Computed values

Compound; Symmetry; Case; Theory; Median phonon group velocity (heat-carrying modes) [km/s]
MgPt₃(SO₄)₆; R3, No. 146; at 300 kelvin; r²SCAN; 2.6